CaYCuSe3 in Cmcm, (010) surface, ending in Ca over 2 Se, from the bulk band edges | DFT (r2SCAN) | surface electron affinity χ: 2.31 eV
Ga2GeO4 in Ama2, (100) surface, ending in half a plane of GeO over O, from the bulk band edges | hybrid DFT (HSE06) | surface electron affinity χ: 2.87 eV